Calculated properties

With r2SCAN+rVV10, we obtain for rhombohedral Br8 Ca1 Na3 Rb3 in No. 166 a magnitude of CQ(Na) of 0.450 MHz, a position of the highest-frequency peak in the sodium NQR spectrum of 0.227 MHz, an electric field gradient Vzz at Ca of 0.54 ×10²¹ V/m², an EFG asymmetry parameter η at the Ca site of 0.00, a magnitude of CQ(Ca) of 0.528 MHz and a position of the highest-frequency peak in the calcium NQR spectrum of 0.113 MHz.
With r2SCAN+rVV10, we obtain for orthorhombic Co1 Ni1 Te2 in No. 72 a magnitude of CQ(Co) of 17.3 MHz, a position of the highest-frequency peak in the cobalt NQR spectrum of 3.33 MHz, an electric field gradient Vzz at Te of -15.8 ×10²¹ V/m² and an EFG asymmetry parameter η at the Te site of 0.07.
Calculations on monoclinic Mo1 Nb1 S4 in No. 6 with r2SCAN+rVV10 yield a magnitude of CQ(Mo) of 3.62 MHz and a position of the highest-frequency peak in the molybdenum NQR spectrum of 1.08 MHz.
Calculations on rhombohedral Ba2 Ge2 Sr1 Zn2 in No. 166 with r2SCAN+rVV10 yield a magnitude of CQ(Sr) of 7.97 MHz, a position of the highest-frequency peak in the strontium NQR spectrum of 1.33 MHz, an electric field gradient Vzz at Zn of 8.41 ×10²¹ V/m², an EFG asymmetry parameter η at the Zn site of 0.00, a magnitude of CQ(Zn) of 24.8 MHz and a position of the highest-frequency peak in the zinc NQR spectrum of 7.44 MHz.
With r²SCAN, we obtain for tetragonal Ca2 O1 Sn1 Sr1 in No. 123 a magnitude of CQ(Ca) of 3.13 MHz, a position of the highest-frequency peak in the calcium NQR spectrum of 0.672 MHz, an electric field gradient Vzz at Sn of 6.12 ×10²¹ V/m², an EFG asymmetry parameter η at the Sn site of 0.00, an electric field gradient Vzz at O of -1.91 ×10²¹ V/m² and an EFG asymmetry parameter η at the O site of 0.00.
With r²SCAN, we obtain for tetragonal Ca2 Cu4 In1 Sn3 in No. 115 a magnitude of CQ(In) of 137 MHz and a position of the highest-frequency peak in the indium NQR spectrum of 22.9 MHz.
Calculations on tetragonal Cr1 O6 Sb1 Ti1 in No. 102 with r2SCAN+U yield a magnitude of CQ(Ti) of 12.7 MHz, a position of the highest-frequency peak in the titanium NQR spectrum of 2.42 MHz, an electric field gradient Vzz at Sb of -5.23 ×10²¹ V/m², an EFG asymmetry parameter η at the Sb site of 0.32, a magnitude of CQ(Sb) of 68.7 MHz and a position of the highest-frequency peak in the antimony NQR spectrum of 20.2 MHz.
Calculations on ZrZnAl in Imma with r²SCAN yield a magnitude of CQ(Zn) of 7.64 MHz, a position of the highest-frequency peak in the zinc NQR spectrum of 2.28 MHz, an electric field gradient Vzz at Al of 1.57 ×10²¹ V/m², an EFG asymmetry parameter η at the Al site of 0.03, a magnitude of CQ(Al) of 5.58 MHz and a position of the highest-frequency peak in the aluminum NQR spectrum of 1.67 MHz.